{"formula": "SmOs4Sb12 (skutterudite, approximate)", "source": "measured", "Sommerfeld coefficient [mJ/(mol K²)]": 881}
{"formula": "SrFe4As12 (Im-3, filled skutterudite)", "source": "measured", "Sommerfeld coefficient [mJ/(mol K²)]": 58}
{"formula": "CePd2Si2 (heavy-fermion low-temperature C/T)", "source": "measured", "Sommerfeld coefficient [mJ/(mol K²)]": 250}
{"formula": "Re (low temperature)", "source": "measured", "Sommerfeld coefficient [mJ/(mol K²)]": 2.5}